Calculated properties

tetragonal TaHfW$_3$ in I4mm, in the unit cell of TaNbW$_3$
functional: r2SCAN
remark: doubtful
c-axis Drude plasma frequency: 5.498 eV

tetragonal ZrNbSe$_4$ in I-4m2, -1.5% [001] uniaxial strain, lateral dimensions fixed
functional: PBEsol
remark: doubtful
c-axis Drude plasma frequency: 2.530 eV